| Compound | Space group | Functional | Result |
|---|---|---|---|
| Mg₁₄NiVO₁₆ | Pmmm | r²SCAN+U | ΔE_hull 32 meV per atom; mass density 3.92 g/cm³ |
| Y2NiN2 | I4/mmm | r²SCAN | unscreened Drude plasma energy 1.58 eV; lowest bare plasma energy over all polarisations 1.18 eV; ħω of the lowest plasmon 10.74 eV; solar absorptance of an opaque sample 59 %; visible transmittance T_vis at a film thickness of 10 nm 58 %; hyperbolic window width 0.00 eV |
| RbNbSe₂ | P6₃/mmc | G0W0 from r²SCAN, with spin-orbit coupling where it matters, averaged at 300 K, over all directions | G0W0 avg. electron mass m* 0.79 m₀ |
| Zn₂AsPO₇ | Cm | r²SCAN | average electronic dielectric constant 3.23 |